## Mg3Sn2O7 (space group Cmc21)
HSE06 with spin-orbit coupling where it matters, at 300 K results
HSE06 electron DOS mass: 0.32 mₑ

## GeSb2I2 (space group R-3m)
HSE06 with spin-orbit coupling where it matters, at 300 K results
HSE06 electron DOS mass: 0.84 mₑ